Calculated properties

## Ca$_{3}$P$_{2}$ in No. 164
r2SCAN results
volume of the unit cell (Z = 1): 133.3 Å³

## HfCa$_{6}$Se$_{2}$S$_{6}$ in No. 225
HSE06 results
volume of the unit cell (Z = 4): 1506 Å³

## VHf$_{2}$N$_{3}$ in No. 71
BEEF-vdW results
volume of the unit cell: 132.6 Å³
number of formula units Z: 2

## BiSc$_{2}$SbS$_{4}$ in No. 5
HSE06 results
volume of the unit cell (Z = 2): 386.5 Å³

## HfTaRe2 in Fm-3m
r2SCAN results
volume of the unit cell (Z = 4): 267.4 Å³

## NaAuSnSe2 in P2/c
r2SCAN results
volume of the unit cell: 274.8 Å³
number of atoms in the cell: 10

## SnFe$_{4}$Li$_{3}$O$_{8}$ in No. 2
PBE+U results
volume of the unit cell: 161.8 Å³
number of atoms in the cell: 16
volume per atom: 10.11 Å³

## Al$_{4}$CuIr in No. 12
HSE06 results
volume of the unit cell: 170.6 Å³
number of atoms in the cell: 12

## CrAs$_{3}$ in No. 204
r2SCAN results
volume of the unit cell: 650.2 Å³
number of atoms in the cell: 32
volume per atom: 20.32 Å³

## PdS$_{2}$Br$_{6}$ in No. 5
r2SCAN+rVV10 results
volume of the unit cell: 567.2 Å³
number of formula units Z: 2

## tetragonal TaYO$_{4}$ in No. 88
PBE results
volume of the unit cell (Z = 4): 303.6 Å³
volume per atom: 12.65 Å³

## AlB2-type NbB$_{2}$
PBEsol results
volume of the unit cell (Z = 1): 27.29 Å³

## Pt$_{4}$Zr$_{3}$ in No. 148
r2SCAN results
volume of the unit cell (hexagonal axes, 42 atoms): 763.1 Å³
volume per atom: 18.17 Å³

## ZrWC$_{2}$ in No. 174
optB86b-vdW results
volume of the unit cell: 146.3 Å³
number of atoms in the cell: 12
volume per atom: 12.19 Å³

## AcSbS$_{3}$ in No. 14
r2SCAN+rVV10 results
volume of the unit cell (20 atoms): 518.8 Å³

## AuCo in No. 123
SevenNet-0 (machine-learned potential) results
volume of the unit cell: 29.59 Å³
number of formula units Z: 1

## Pb$_{2}$Pd$_{5}$Hf in No. 139
r2SCAN results
volume of the unit cell: 323.2 Å³
number of atoms in the cell: 16

## orthorhombic NiGe
OFR2 results
volume of the unit cell: 105.3 Å³
number of atoms in the cell: 8

## wurtzite BeO in P63mc
r2SCAN+rVV10 results
volume of the unit cell (Z = 2): 27.40 Å³

## ordered CdPbS$_{0.5}$Se$_{1.5}$ in No. 156
PET-OMAD-S (machine-learned potential) results
volume of the unit cell (8 atoms): 252.0 Å³

## MgLiH$_{3}$ in No. 148
r2SCAN results
volume of the unit cell (hexagonal axes, Z = 6): 287.7 Å³
volume per atom: 9.590 Å³

## NbGeAs in No. 129
r2SCAN results
volume of the unit cell (6 atoms): 102.2 Å³

## ordered Ba$_{0.5}$Ca$_{0.5}$AuZn in No. 164
MS-B86bl results
volume of the unit cell: 150.4 Å³
number of atoms in the cell: 6

## TaAg$_{3}$S$_{3}$Te in No. 160
r2SCAN results
volume of the unit cell (hexagonal axes, Z = 3): 696.0 Å³

## W$_{2}$BaSe$_{6}$ in No. 12
OFR2 results
volume of the unit cell (Z = 2): 499.3 Å³
volume per atom: 27.74 Å³

## cubic SnNb$_{3}$
PBEsol results
volume of the unit cell (8 atoms): 147.0 Å³
volume per atom: 18.37 Å³

## V$_{6}$PdPtGe$_{4}$ in No. 6
PET-OMat-S (machine-learned potential) results
volume of the unit cell: 172.4 Å³
number of atoms in the cell: 12

## Bi$_{2}$Mg$_{2}$Ba in No. 164
LDA results
volume of the unit cell: 162.6 Å³
number of formula units Z: 1

## GaTi$_{2}$Hf in No. 123
r2SCAN results
volume of the unit cell (Z = 1): 70.00 Å³
volume per atom: 17.50 Å³

## Sc2Ge in P4/nmm
PBEsol results
volume of the unit cell: 120.0 Å³
number of atoms in the cell: 6

## Ga$_{4}$PSb$_{3}$ in No. 38
PET-OMAD-S (machine-learned potential) results
volume of the unit cell: 419.6 Å³
number of formula units Z: 2

## TaBaO$_{3}$ in No. 221
PBEsol results
volume of the unit cell (Z = 1): 67.45 Å³